Simulation summary

AuAsTe (No. 29) | r2SCAN + SOC (remark: The undoped crystal's own electrons and holes change the coefficient by 10 μV/K or more up to 10¹⁸ per cm³ at 600 K and up to 10¹⁹ at 900 K, and the second set's often at heavier doping and lower temperature too. Those values, of which some even have their sign reversed, hang on the gap, and on giving electrons and holes the same relaxation time. r2SCAN usually makes a gap too narrow. HSE06 gives these bands a gap of 0.72 eV) | S<sub>a</sub> (undoped, 300 K) 31 uV/K | S<sub>a</sub> (undoped, 600 K) 65 uV/K | S<sub>a</sub> (undoped, 900 K) 71 uV/K | intrinsic b-axis thermopower at 300 K -84 uV/K | intrinsic b-axis thermopower at 600 K -126 uV/K | intrinsic b-axis thermopower at 900 K -132 uV/K